First-principles data

r2SCAN with HSE06 band edges gives H at an interstitial site in BaZnTe2O7 (Ama2) (under the most favorable growth conditions for the defect) a formation energy with Fermi level at valence band top (charge +1) of -1.62 eV and a formation energy with Fermi level at valence band top (charge -1) of 3.64 eV.